Computed values

Mg$_2$TaN$_3$ (Cmc2$_1$) / r²SCAN / electron Frohlich coupling: 1.28 / electron polaron binding: 115 meV / electron polaron mass: 1.3 m_e / hole Frohlich coupling: 1.93 / hole polaron binding: 175 meV / hole polaron mass: 3.2 m_e
type-II clathrate Ge / r²SCAN / electron Frohlich coupling: 0.001 / electron polaron binding: 0.020 meV / electron polaron mass: 0.19 m_e / hole Frohlich coupling: 0.002 / hole polaron binding: 0.031 meV / hole polaron mass: 0.38 m_e
Ba$_2$Y(BO$_3$)$_2$Cl (P2$_1$/m) / r²SCAN / electron Frohlich coupling: 4.39 / electron polaron binding: 203 meV / electron polaron mass: 3.2 m_e / hole Frohlich coupling: 7.97 / mean longitudinal polar phonon: 43 meV
TiSn$_2$O$_4$ (P4$_2$/mbc) / r²SCAN / electron Frohlich coupling: 3.00 / electron polaron binding: 155 meV / electron polaron mass: 3.1 m_e / hole Frohlich coupling: 2.40 / hole polaron binding: 124 meV / hole polaron mass: 1.6 m_e
SrAg$_2$SiSe$_2$S$_2$ (C2) / r²SCAN / electron Frohlich coupling: 1.21 / electron polaron binding: 25 meV / electron polaron mass: 0.31 m_e / hole Frohlich coupling: 1.51 / hole polaron binding: 31 meV / hole polaron mass: 0.52 m_e
Mg$_2$Al$_2$Se$_3$S$_2$ (P$\bar{3}$m1) / r²SCAN+rVV10 and r²SCAN / electron Frohlich coupling: 1.10 / electron polaron binding: 47 meV / electron polaron mass: 0.51 m_e
Li$_2$AlO(BO$_3$) (P2$_1$/c) / r²SCAN / electron Frohlich coupling: 2.18 / electron polaron binding: 196 meV / electron polaron mass: 0.88 m_e / mean longitudinal polar phonon: 87 meV
chalcopyrite AgAlS$_2$ / r²SCAN / electron Frohlich coupling: 0.527 / electron polaron binding: 23 meV / electron polaron mass: 0.27 m_e / mean longitudinal polar phonon: 44 meV
HfZrRh$_2$Sb$_2$ (R3m) / r²SCAN / electron Frohlich coupling: 0.547 / electron polaron binding: 16 meV / electron polaron mass: 1.7 m_e / hole Frohlich coupling: 0.330 / hole polaron binding: 9.8 meV / hole polaron mass: 0.61 m_e
Cs$_2$Te$_5$ (Cmcm) / r²SCAN+rVV10 and r²SCAN / electron Frohlich coupling: 1.29 / electron polaron binding: 18 meV / hole Frohlich coupling: 1.02 / hole polaron binding: 13 meV / hole polaron mass: 0.59 m_e / mean longitudinal polar phonon: 13 meV
CsSi(P$_2$O$_7$)F (P2$_1$) / r²SCAN / electron Frohlich coupling: 3.41 / electron polaron binding: 180 meV / electron polaron mass: 1.1 m_e / hole Frohlich coupling: 14.2 / mean longitudinal polar phonon: 50 meV
MgMoTeO$_6$ (P2$_1$2$_1$2) / r²SCAN+rVV10 and r²SCAN / electron Frohlich coupling: 3.58 / electron polaron binding: 243 meV / electron polaron mass: 4.9 m_e / hole Frohlich coupling: 6.27 / mean longitudinal polar phonon: 65 meV